First-principles data

compound & symmetry & system & theory & V/N [Å³/atom] \\
\hline
lutetium hafnate & C2/m & - & r²SCAN & 15.6 \\
LuScAs2O8 & I-4m2 & - & HSE & 12.1 \\
BaGaMgNaSe$_{4}$ & I$\bar{4}$ & - & GGA-PBEsol & 26.6 \\
O$_{12}$Sc$_{6}$Se & R$\bar{3}$ & - & r²SCAN & 10.9 \\
lead cadmium sulfide PbCd$_{5}$S$_{6}$ & R3 & - & SOGGA & 25.8 \\
intermetallic Nb$_{2}$Mo$_{5}$ & C2/m & under biaxial strain of -3% in the (001) plane & HISS & 15.4 \\
orthorhombic O$_{5}$TiY$_{2}$ & Pnma & - & r²SCAN & 13.4 \\
intermetallic Ti$_{4}$TaFe & C2/m & - & r²SCAN & 15.8 \\
intermetallic AgNiCu$_{2}$ & Pmm2 & - & GGA-PBEsol & 12.4 \\
intermetallic VCr & Fd$\bar{3}$m & - & GGA-PBEsol & 11.9 \\
V2FeCo3 & C2 & - & SOGGA11 & 12.1 \\
tungsten chromium oxide W$_{3}$CrO$_{12}$ & Cm & at 10 GPa & PET-OMat-S (machine-learned potential) & 13.4 \\
hafnium tin sulfide HfSn$_{3}$S$_{8}$ & P$\bar{3}$m1 & - & rVV10 & 23.5 \\
NbMo2C2 & Cmcm & - & GGA-PBEsol & 11.5 \\
Cs3RbPb4I12 & Pm & - & r²SCAN & 46.0 \\
titanium vanadium silicide Ti$_{2}$VSi$_{2}$ & P4/mbm & +1% strain applied along the [110] axis & BEEF-vdW & 14.6 \\
scandium(I) chloride & R$\bar{3}$m & - & r2SCAN+rVV10 & 22.9 \\
Ti2Mo6Al & C2/m & - & MACE-MPA-0 (machine-learned potential) & 15.8 \\
barium aluminum gallium oxide BaAl$_{2}$Ga$_{2}$O$_{7}$ & P6$_{3}$/m & - & r2SCAN+rVV10+SOC & 12.1 \\
lanthanum nickel nitride LaNiN$_{3}$ & C2/m & - & r²SCAN & 16.0 \\
sodium mercury fluoride NaHg$_{6}$F$_{12}$ & R$\bar{3}$ & - & r²SCAN & 15.5 \\
B$_{6}$C$_{3}$ScU$_{2}$ & P6/mmm & - & r²SCAN & 10.6 \\
intermetallic Ag$_{5}$Al$_{2}$ & I4/mmm & at 2.5 GPa & HSE03 & 16.4 \\
intermetallic SrIn$_{7}$ & Fm$\bar{3}$m & - & r²SCAN & 27.4 \\